Calculated properties

Q: What does r2SCAN meta-GGA give for Sc2Ir5GaSi2 (P4/mbm)?
A: The cell volume (20 atoms) is 302.0 Å³.

Task: estimate the GGA-PBEsol result for Zn2SeTe (P-4m2).
Answer: cell volume 100.0 Å³ and number of atoms in the cell 4

Task: estimate the GFN1-xTB (tight binding) result for the zirconium sulfide ZrS (I4_1md).
Answer: cell volume 159.0 Å³ and number of formula units Z 4

Q: What does revTPSS give for the Zr-Ru-Pd compound Zr4RuPd (P4/mmm)?
A: The cell volume is 114.7 Å³ and the number of atoms in the cell is 6.

Task: estimate the r2SCAN meta-GGA result for the hafnium palladium silicide HfPdSi2 (Pmc2_1).
Answer: cell volume 129.4 Å³ and number of formula units Z 2

Task: estimate the r2SCAN+U+rVV10 result for the calcium manganese oxide CaMn2O4 (P2_1/m).
Answer: cell volume (14 atoms) 150.1 Å³

Q: What does GGA-PBE give for the lutetium copper silicide LuCu2Si2 (I4/mmm)?
A: The cell volume (Z = 2) is 154.8 Å³ and the volume per atom is 15.48 Å³.

Q: What does r2SCAN+rVV10 give for LiFe2SiP (I4mm)?
A: The cell volume (Z = 2) is 128.9 Å³ and the volume per atom is 12.89 Å³.

Task: estimate the r2SCAN meta-GGA result for the iron chromium sulfide FeCr3S6 (R-3).
Answer: cell volume (hexagonal axes, Z = 3) 524.1 Å³

Task: estimate the GGA-PBEsol result for the calcium iridium oxide Ca2Ir2O5 (P4/mmm).
Answer: cell volume 116.3 Å³ and number of atoms in the cell 9

Task: estimate the GGA-PBEsol result for the Mo-Pt compound Mo2Pt3 (P-3m1).
Answer: cell volume (Z = 2) 152.5 Å³

Q: What does r2SCAN meta-GGA give for the cesium lead mercury bromide Cs2PbHgBr6 (P4/mmm)?
A: The cell volume is 386.3 Å³ and the number of atoms in the cell is 10.

Task: estimate the GGA-PBEsol result for Fe5CoNi4 (P4/mmm).
Answer: cell volume 107.6 Å³ and number of atoms in the cell 10

Q: What does PET-OMat-S (machine-learned potential) give for MgSc3Ru2Ir2Zn4 (Cm)?
A: The cell volume (24 atoms) is 381.8 Å³.

Q: What does MACE-MPA-0 (machine-learned potential) give for the Fe-Pd compound FePd3 (Pmmm)?
A: The cell volume (4 atoms) is 59.16 Å³ and the volume per atom is 14.79 Å³.

Q: What does SevenNet-0 (machine-learned potential) give for Mg6Zn2SeS5Te2 (Fmm2)?
A: The cell volume is 1611 Å³, the number of formula units Z is 4 and the volume per atom is 25.18 Å³.

Task: estimate the MACE-MPA-0+D3(BJ) (machine-learned potential) result for ordered Sc0.75Ga0.25N (R-3m).
Answer: cell volume (hexagonal axes, 24 atoms) 257.4 Å³

Task: estimate the DFT-LDA result for Si3GeP4Br4 (C2) (remark: doubtful: it relaxed to a cell whose proportions differ from the given one's by over 8%).
Answer: cell volume 581.0 Å³ and number of formula units Z 2

Task: estimate the GGA-PBE result for the Hf-V compound HfV3 (Cmmm).
Answer: cell volume (Z = 2) 125.7 Å³ and volume per atom 15.71 Å³

Task: estimate the r2SCAN meta-GGA result for the Ca-Ir-Ga-Sn compound Ca2Ir2Ga3Sn (Cm).
Answer: cell volume (Z = 2) 320.5 Å³

Q: What does r2SCAN meta-GGA give for Sr3As2O6 (R-3c)?
A: The cell volume (hexagonal axes) is 1055 Å³, the number of formula units Z is 6 and the volume per atom is 15.98 Å³.

Task: estimate the MACE-MPA-0 (machine-learned potential) result for Y2TiMnGa2B (Cm).
Answer: cell volume 262.4 Å³, number of atoms in the cell 14 and volume per atom 18.75 Å³

Task: estimate the r2SCAN+rVV10 result for the cesium rubidium silver antimonide Cs3RbAg2Sb2 (Pm).
Answer: cell volume 319.0 Å³ and number of formula units Z 1

Q: What does r2SCAN-L give for the calcium platinum zinc silicide CaPt2ZnSi (P4/nmm)?
A: The cell volume is 181.4 Å³ and the number of atoms in the cell is 10.

Task: estimate the TM result for GeCu (P6_3/mmc).
Answer: cell volume (4 atoms) 59.03 Å³

Task: estimate the r2SCAN meta-GGA result for the strontium cadmium oxide Sr2CdO3 (Immm).
Answer: cell volume 195.5 Å³, number of atoms in the cell 12 and volume per atom 16.29 Å³

Task: estimate the HISS result for fergusonite YNbO4 (C2/c).
Answer: cell volume 290.1 Å³, number of atoms in the cell 24 and volume per atom 12.09 Å³

Q: What does DFT-LDA give for the silver aluminum sulfide AgAlS2 (P3m1)?
A: The cell volume (4 atoms) is 70.13 Å³.

Task: estimate the r2SCAN meta-GGA result for B3AlNAs3 (Amm2).
Answer: cell volume 211.7 Å³ and number of atoms in the cell 16

Task: estimate the TPSSh result for the magnesium mercury oxide Mg4HgO5 (I4/m).
Answer: cell volume 211.5 Å³ and number of formula units Z 2

Task: estimate the PBE+U result for Sr5Ni2Cr3O14 (C2/m).
Answer: cell volume 639.8 Å³ and number of atoms in the cell 48

Q: What does PET-OMAD-S (machine-learned potential) give for the niobium arsenide NbAs (P6_3/mmc)?
A: The cell volume (8 atoms) is 141.7 Å³.